With r2SCAN+SOC, we obtain for electrons in Cu2CdSnTe3S [Cm] (remark: The undoped crystal's own electrons and holes change the coefficient by 10 μV/K or more up to 10¹⁸ per cm³ at 300 K, up to 10¹⁹ at 600 K and up to 10¹⁹ at 900 K, and the second set's often at heavier doping and lower temperature too. Those values hang on the gap, and on giving electrons and holes the same relaxation time. r2SCAN usually makes a gap too narrow. HSE06 gives these bands a gap of 0.62 eV) a maximum power factor divided by relaxation time at 300 K of 2.7 ×10¹⁰ W/(m K² s), a maximum power factor divided by relaxation time at 600 K of 9.2 ×10¹⁰ W/(m K² s) and a maximum power factor divided by relaxation time at 900 K of 18 ×10¹⁰ W/(m K² s).